Simulation summary

cubic NaLi2As (space group Fm-3m)
functional: vdW-DF-cx
elastic stiffness constant C44: 23.89 GPa
isotropic Poisson ratio (VRH): 0.207
speed of sound (longitudinal, polycrystalline): 4.746 km s⁻¹
transverse acoustic velocity v_T in polycrystalline form: 2.884 km s⁻¹
Debye temperature from elastic constants: 369.0 K